DFT (r2SCAN) run on LaS in P63/mmc, (10-10) surface finished: work function = 3.12 eV [experiment: LaS (phase not stated): work function 3.73 eV (1500 K, thermionic emission)]
DFT (r2SCAN) run on Ca3LaIn4 in R-3m finished: shear modulus = 21.1 GPa, Young's modulus = 54.3 GPa, Poisson ratio = 0.28, density = 5.13 g/cm³, hydrostatic bulk modulus = 41.6 GPa, universal anisotropy index = 3.5